Simulation summary

r²SCAN predicts that the (103) surface of beta-CdP2 (space group P43212) (ending in P over Cd, from the bulk band edges) has a surface EA of 3.71 eV.
HSE06 predicts that the Hg₃ZrS₂Cl₆(001) surface (space group P2₁/c) (terminated by Hg over SCl, from the bulk band edges) has a surface EA of 3.76 eV.
TM predicts that a (001) thin film of Tl₂ZrBr₆ (around 12 Å in thickness, indices relative to the ordered structure's axes) has an EA of 3.93 eV.
HSE06 gives the Mg₂InPN₄(010) surface (space group Pmn2₁) (terminated by Mg₂N₂ over PN, from the bulk band edges) a surface EA of 1.98 eV.
SG4 gives the B₅P₂AsSb₂(100) surface (space group C2) (7.7 Å thick film) a surface EA of 4.44 eV.
HSE06 predicts that the (0001) surface of GeSb4Te6S (space group P-3m1) (ending in Te over Sb and S, from the bulk band edges) has a surface EA of 4.23 eV.
HSE06 predicts that the Ga₂SiSe(110) surface (space group I-42d) (terminated by Ga over SiSe, from the bulk band edges) has a surface EA of 3.65 eV.
HSE06 predicts that the ordered Mg₀.₄Hg₀.₂Zn₀.₄Se(11-20) surface (space group R3m) (4.1 Å thick film) has a surface EA of 3.34 eV.
HSE06 predicts that the gadolinium oxyorthosilicate(001) surface (space group C2/c) (terminated by Gd over O, from the bulk band edges) has a surface EA of 0.05 eV.
r²SCAN gives the Ca₆MnN₅(10-11) surface (space group P6₃/mcm) (terminated by N over Ca and MnN, from the bulk band edges) a surface EA of 1.39 eV.
HSE06 gives the simmonsite Na₂LiAlF₆(10-1) surface (terminated by F over F, from the bulk band edges) a surface EA of 0.52 eV.
r2SCAN+rVV10 predicts that the ordered In₀.₈₇₅Ga₀.₁₂₅P(110) surface (space group F-43m) (terminated by In₃GaP₄ over P, from the bulk band edges) has a surface EA of 4.43 eV.
HSE06 predicts that the spinel MgRh₂O₄(100) surface (space group Fd-3m) (terminated by a half-occupied layer of Mg over 2 O, from the bulk band edges) has a surface EA of 2.23 eV.
HSE06 predicts that the YHOSe(100) surface (space group P2₁/m) (15.4 Å thick film) has a surface EA of 2.57 eV.
PBEsol predicts that the (001) surface of InP (space group P42/mnm) (6.2 Å film) has a surface EA of 4.63 eV. Experiment gives InP (F-43m) a surface electron affinity of 4.48 eV.
optB88-vdW gives the Cs₂SrZn₂S₄(010) surface (space group C2/m) (8.1 Å thick film) a surface EA of 2.87 eV.